Crystal, Space group, Case, Functional, Electronic heat capacity coefficient γ [mJ/(mol K²)]
SnPdSe4, P2/m, -, PBEsol+DMFT, 1.794
VZrTe4, P-3m1, (1+1) SL, PBEsol+DMFT, 32.256
Ga4Ti2Dy, I4/mmm, -, PBEsol+DMFT, 16.632
Ti3ZnN, R-3m, -, PBEsol+DMFT, 10.375
MoVP2, P-3m1, "(10-10) slab, film 8.1 angstroms in thickness", PBEsol+DMFT, 11.264
NiCoSi, Pnma, -, PBEsol+DMFT, 8.841
Mo2N, I41/amd, "under uniaxial strain of +2.4% in the [110] direction, other dimensions fixed", PBEsol+DMFT, 6.369
Ru4Cr, I4/m, -, PBEsol+DMFT, 19.325
SnFe3Hf2, P63/mmc, -, PBEsol+DMFT, 81.00
LaRuC2, Cmcm, -, PBEsol+DMFT, 6.132
GaPdSc, P-62m, "(10-10) slab, film 6.3 angstroms in thickness", PBEsol+DMFT, 5.379
Bi2CoTi4, I4/mcm, "(101) slab, film 6.5 angstroms in thickness", PBEsol+DMFT, 28.126
PdIrTi6, Pm-3, -, PBEsol+DMFT, 39.552
VZrHfTe4Se2, P1, -, PBEsol+DMFT, 57.015
MoZrGe, Pnma, "(100) slab, film 3.5 angstroms in thickness", PBEsol+DMFT, 8.937
FeLa2MgSeS5, P1, -, PBEsol+DMFT, 80.14
Ti4C2GeSn, P-6m2, -, PBEsol+DMFT, 9.496
CrNi2Se4, P-42m, -, PBEsol+DMFT, 29.008
PtNi4Pd4, I4/mmm, -, PBEsol+DMFT, 113.85
VTaB4, P6/mmm, "(11-20) slab, film 4.6 angstroms in thickness", PBEsol+DMFT, 6.096
WNbSe2Te2, P3m1, -, PBEsol+DMFT, 11.346
Ru3Mo, P63/mmc, in the MoCo3 lattice, PBEsol+DMFT, 8.500
Ni4AgCo3, P4/mmm, -, PBEsol+DMFT, 201.04
Ir6TiZr, Fm-3m, -1.6% strain applied along the [001] axis, PBEsol+DMFT, 12.160